{"compound": "SiSn", "space_group": "P-3m1", "method": "GFN1-xTB (tight binding)", "volume of the unit cell [Å³]": 105.6, "number of formula units Z": 2}
{"compound": "HfZrTa2O8", "space_group": "Pm", "method": "r2SCAN", "volume of the unit cell [Å³]": 132.6, "number of atoms in the cell": 12, "volume per atom [Å³]": 11.05}
{"compound": "MgRh4ZnGa2", "space_group": "I-4m2", "method": "r2SCAN", "volume of the unit cell [Å³]": 437.4, "number of atoms in the cell": 32}
{"compound": "La2Rh2Au", "space_group": "P4/mbm", "method": "r2SCAN+D3(BJ)", "volume of the unit cell (10 atoms) [Å³]": 218.3, "volume per atom [Å³]": 21.83}
{"compound": "LaLuF6", "space_group": "P-6", "method": "r2SCAN", "volume of the unit cell [Å³]": 116.2, "number of formula units Z": 1, "volume per atom [Å³]": 14.52}
{"compound": "disodium peroxide", "space_group": "P-62m", "method": "LDA", "volume of the unit cell (12 atoms) [Å³]": 137.3, "volume per atom [Å³]": 11.44}
{"compound": "Ti3Al", "space_group": "Fmmm", "method": "EAM (force field)", "volume of the unit cell (16 atoms) [Å³]": 284.6}
{"compound": "Hf3ZrN", "space_group": "Pm-3m", "method": "r2SCAN+D3(BJ)", "volume of the unit cell (Z = 1) [Å³]": 90.54}